First-principles data

According to DFT-HSE06, tetragonal TiC (space group #139) has a conventional cell volume of 39.90 Å³ and a number of atoms in the cell of 4.
At the r2SCAN+U level, trigonal ZnMnTeO₆ (space group #150) shows a conventional cell volume of 282.7 Å³ and a number of atoms in the cell of 27.
At the vdW-DF-cx level, rhombohedral ZnCN₂ (space group #166) shows a conventional cell volume (hexagonal axes) of 128.0 Å³, a number of atoms in the cell of 12 and a volume per atom of 10.67 Å³.
According to r2SCAN+U, ilmenite-type ZnTiO₃ has a conventional cell volume (hexagonal axes, 30 atoms) of 309.9 Å³.